Within HSE, NiClI [R3m] is found to have a magnetic moment per atom of 0.67 μB/atom.
Within PBE+D3(BJ), a 2D form of TiMo$_3$Te$_8$ [#6] (1 layer) is found to have a cleavage energy E$_{cl}$ of 0.70 J/m2.
Within r²SCAN, HfWVC2 [R3m] is found to have a K$_0$ of 250 GPa.
Within r2SCAN+U, perovskite NaVF$_3$ is found to have a density ρ of 3.57 g/cm^3 and a formation energy ΔE$_{cp}$ relative to the most competing phases of -11 meV/atom.
Rb$_2$CaCl$_4$ [#139] was studied in r2SCAN+rVV10, where its cell volume per atom equals 32.6 Å³/atom.
Within SevenNet-0 (machine-learned potential), TaWMoP3 [P3m1] is found to have a formation enthalpy of -0.66 eV atom⁻¹.
Within r²SCAN, trisodium phosphate (Na$_3$PO$_4$) [#31] is found to have a cell volume per atom of 13.6 Å³/atom.
Within r²SCAN, BaCaTiGeO6 [R3m] is found to have a density ρ of 5.62 g/cm^3, a formation energy ΔE$_{cp}$ relative to the most competing phases of 83 meV/atom and an energy of cohesion of 5.86 eV atom⁻¹.